Simulation summary

| compound | symmetry | method | remark | electronic thermal conductivity by Wiedemann Franz at 300 K [W/(m K)] | bulk over shear modulus | longitudinal sound speed [km/s] | transverse sound speed [km/s] | mean sound speed [km/s] | Debye temperature [K] | minimum lattice thermal conductivity [W/(m K)] |
|---|---|---|---|---|---|---|---|---|---|---|
| Y3Mg2In | P-3m1 | DFT-r2SCAN | metallic, and in good metals electrons carry most of the heat | 16 | 1.62 | 4.60 | 2.68 | 2.97 | 295 | 0.62 |
| TbNiAl | P-62m | DFT-r2SCAN | metallic, and in good metals electrons carry most of the heat | 16 | 2.48 | 4.47 | 2.29 | 2.57 | 292 | 0.73 |